formula & space group & method & r2SCAN logarithmically averaged phonon energy ħω_log [meV] & clean-limit London penetration depth (r2SCAN) [nm] & r2SCAN superconducting coherence length in the clean limit [nm] & relative spread of the superconducting gap Δ$_k$ across the Fermi surface in r2SCAN [%] & twice the first moment of the Eliashberg function α²F(ω) in r2SCAN [meV²] \\
\hline
Hf$_3$ZrN$_4$ & Pm$\bar{3}$m & DFT-r2SCAN & 24.4 & 30 & 59 & 48 & 1193 \\